{"formula": "Ti2Ir5Ge", "sg": "Pbam", "xc": "r2SCAN", "states at Fermi level with spin-orbit coupling [per eV per atom]": 0.38}